We ran r2SCAN with independent particles and HSE06's gap, at 589 nm on Ga8Ti8O27S [P1, No. 1] (gap: HSE06, wavelength: 589, thickness: 500) and found that its index of refraction at λ = 589 nm (if hν is below the direct bandgap) is 2.03 and its double refraction at 589 nm (if that is longer than the direct-gap wavelength) is 0.149. When Bi2Te4O11 [C2/c, No. 15] (gap: HSE06, wavelength: 589, thickness: 500) is calculated with r2SCAN with independent particles and HSE06's gap, at 589 nm, the index of refraction at λ = 589 nm (if hν is below the direct bandgap) is 2.23 and the double refraction at 589 nm (if that is longer than the direct-gap wavelength) is 0.237.